DFT results

Within r2SCAN+rVV10, ordered W$_{0.25}$Mo$_{0.75}$Te$_{0.5}$Se$_{0.5}$S (space group P3m1) is found to have an enthalpy of formation of -0.69 eV/atom.
Ir1 Pd1 V2 (space group P4/mmm) was studied in DFT-r2SCAN, where its enthalpy of formation equals -0.38 eV/atom.
Ga2 Ni1 Sb3 (space group P2$_1$) was studied in r2SCAN+rVV10, where its enthalpy of formation equals -0.07 eV/atom.
Within r2SCAN+rVV10, Cs1 N18 Y18 (space group Cmmm) (non-spin-polarized) is found to have an enthalpy of formation of -1.89 eV/atom.
Within r2SCAN+rVV10, Cl6 Na1 Rb1 Th1 (space group P$\bar{3}$1c) is found to have an enthalpy of formation of -2.41 eV/atom.
Cr4 Mo1 Ta5 (space group P4/mmm) was studied in DFT-PBEsol, where its enthalpy of formation equals -0.04 eV/atom.
Within DFT-r2SCAN, Cd2SiGeP4 (space group I-4) is found to have an enthalpy of formation of -0.22 eV/atom.
Ru2W2CN (space group I-4m2) was studied in DFT (LDA) (remark: doubtful: it includes the strain energy of another functional's geometry), where its enthalpy of formation equals 0.10 eV/atom.
Mo1 Pt1 S6 Ti1 (space group P3m1) was studied in rev-vdW-DF2, where its enthalpy of formation equals -0.87 eV/atom.
Within DFT-PBEsol, Al1 Ca2 Si1 (space group Cmcm) is found to have an enthalpy of formation of -0.39 eV/atom.
SrW2O6 (space group C2/m) was studied in DFT-HSE06, where its enthalpy of formation equals -2.38 eV/atom.
Ag1 K1 Se1 (space group P4/nmm) was studied in r2SCAN+D3(BJ)-ATM, where its enthalpy of formation equals -0.81 eV/atom.
Within RPA@r2SCAN, In2 Sc1 Zn1 (space group P4/mmm) is found to have an enthalpy of formation of -0.34 eV/atom.
B2 Co2 Sc1 (space group Fddd) was studied in DFT-PBEsol (remark: doubtful: it relaxed to a cell whose proportions differ from the given one's by over 8%), where its enthalpy of formation equals -0.53 eV/atom.
C1 F2 Sc2 (space group R$\bar{3}$m) was studied in rev-vdW-DF2, where its enthalpy of formation equals -2.56 eV/atom.
ordered In$_{0.5}$Al$_{0.5}$Se (space group P$\bar{1}$) was studied in DFT (LDA) (remark: doubtful: it includes the strain energy of another functional's geometry), where its enthalpy of formation equals -0.65 eV/atom.
C$_{12}$H$_{16}$N$_2$O$_6$S$_2$ (space group P2$_1$/c) was studied in r2SCAN+rVV10, where its enthalpy of formation equals -0.42 eV/atom.
Within DFT-r2SCAN, TlCm3O6 (space group Cmc21) is found to have an enthalpy of formation of -2.82 eV/atom.
Within DFT (LDA), Co1 Mo4 Nb6 Ru1 (space group I4/mmm) (remark: doubtful: it includes the strain energy of another functional's geometry) is found to have an enthalpy of formation of -0.10 eV/atom.
Within DFT-r2SCAN, B26 N27 W1 (space group Cm) is found to have an enthalpy of formation of -1.24 eV/atom.
Be3Al5B4 (space group P-43m) was studied in DFT-r2SCAN, where its enthalpy of formation equals 0.03 eV/atom.
ordered LuSc$_{0.5}$In$_{0.5}$N$_2$ (space group P4/mmm) was studied in PET-MAD-S 1.6 (machine-learned potential), where its enthalpy of formation equals -1.59 eV/atom.
Within r2SCAN+U, Ac2 Co1 O6 Sc1 (space group C2/m) is found to have an enthalpy of formation of -3.24 eV/atom.
epsilon-CoSi was studied in PET-OMat (a learned potential that was trained on PBE), at its own relaxed structure and not DFT's, where its enthalpy of formation equals -0.61 eV/atom. In the lab, it shows a formation enthalpy of -24 kcal/mol, or -0.52 eV/atom (FeSi type).
Within DFT-r2SCAN, Au1 Rh2 Zr2 (space group P4/mbm) is found to have an enthalpy of formation of -0.77 eV/atom.
Mg2 O4 Ti1 (space group P4$_1$22) was studied in DFT-r2SCAN, where its enthalpy of formation equals -3.16 eV/atom. When Mg2 O4 Ti1 (Fd-3m) is measured, the formation enthalpy is -2164 kJ/mol (298 K).
Within DFT-r2SCAN, C1 Sc2 Sr4 (space group I4$_1$/amd) is found to have an enthalpy of formation of 0.49 eV/atom.
Within DFT-r2SCAN, antiperovskite Mn$_3$CuN (space group Pm$\bar{3}$m) is found to have an enthalpy of formation of -0.32 eV/atom.
Co8 V1 Y3 (space group R3m) was studied in DFT-r2SCAN, where its enthalpy of formation equals -0.06 eV/atom.
Ag1 Al1 Pb1 S4 (space group C2) was studied in DFT-PBEsol, where its enthalpy of formation equals -0.40 eV/atom.
Cs1 O8 S2 Sb1 (space group P$\bar{3}$) was studied in rev-vdW-DF2, where its enthalpy of formation equals -1.55 eV/atom.
Within DFT-r2SCAN, half-Heusler TaPtGa is found to have an enthalpy of formation of -0.69 eV/atom.